Ti12CoIn3 (P4/mmm) by r2SCAN → ρ × λ (worst axis) 29.0 ×10⁻¹⁶ Ω m², current spin polarisation P 17 %